compound & space group & theory & unit cell volume [Å³] & number of atoms in the cell & volume per atom [Å³] \\
\hline
ordered Hf$_{0.25}$Zr$_{0.75}$O$_2$ & P$\bar{4}$m2, tetragonal & rSCAN & 134.0 & 12 & 11.16 \\